Within GGA-PBEsol, SnTiMg$_4$O$_8$ (P-1) is found to have a unit-cell volume of 170.3 Å³, a number of formula units Z of 1 and a volume per atom of 12.17 Å³.
Within SevenNet-l3i5 (machine-learned potential), HfO2 (Pbcn) is found to have a unit-cell volume (Z = 4) of 149.3 Å³ and a volume per atom of 12.44 Å³.